First-principles data

Compound & Space group & Case & Theory & Remark & Formation energy [eV per atom] \\
\hline
yttrium silver aluminum germanide (YAgAl4Ge2) & R-3m & - & LDA & doubtful: it includes the strain energy of another functional's geometry & -0.32 \\
MgNiIn4 & Cmcm & - & r²SCAN & - & -0.11 \\
lanthanum yttrium arsenide (LaYAs2) & R-3m & - & r²SCAN+rVV10 & - & -1.82 \\
BaILuO6 & P312 & - & r²SCAN & - & -2.07 \\
Sc-Hf-Ag compound ScHfAg4 & P4/mmm & - & AM05 & - & -0.19 \\
Y-Sc-Rh compound Y2ScRh & Imm2 & - & r²SCAN & - & -0.46 \\
CeCsP2S6 & P21/c & - & r²SCAN+rVV10 & - & -1.18 \\
hafnium nickel nitride (Hf2NiN) & Cmcm & - & r²SCAN & - & -1.12 \\
AsIn2P & R-3m & - & r²SCAN & - & -0.23 \\
AgPb2Cu2V3O12 & I41/acd & - & r²SCAN+U & - & -1.72 \\
MnSnO3 & Pnma & - & r²SCAN+U & - & -1.96 \\
Ta-V-W-Mo compound TaV2W3Mo6 & Cmmm & - & r²SCAN & - & -0.07 \\
iridium gallium boride (Ir3Ga2B) & Pmm2 & - & HSE06 & - & -0.48 \\
CaSeO3 & P21/m & - & r²SCAN & - & -1.99 \\
Ti-Nb compound Ti5Nb3 & P4/mmm & - & r²SCAN+D3(BJ)-ATM & - & 0.09 \\
Pt5Sn2 & P4/mmm & - & r²SCAN+SOC & - & -0.33 \\
indium aluminum gallium selenide (In2AlGaSe4) & I-42m & - & HSE06 & - & -0.71 \\
LaTi0.75Sc0.25O3 & Pnma & random alloy & r²SCAN+U & - & -3.66 \\
TiSnS2Te2 & C2 & - & r²SCAN & - & -0.60 \\
alpha-IrV & - & - & MS2 & - & -0.57 \\
Cr-Fe compound CrFe4 & Fmmm & - & r²SCAN & - & 0.10 \\
barium bismuth scandium oxide (Ba2BiScO5) & Cmc21 & - & r²SCAN & - & -2.67 \\
kravtsovite (Ag2PdS) & - & - & r²SCAN & - & -0.20 \\
Ba2Cu3AlGe4 & P-4m2 & - & r²SCAN & - & -0.37 \\